Computed values

Task: estimate the DFT-HSE06 result for orthorhombic CaB4O7 (Cmcm) (biaxially strained by +1.2% in the (001) plane).
Answer: calculated band gap Eg 8.59 eV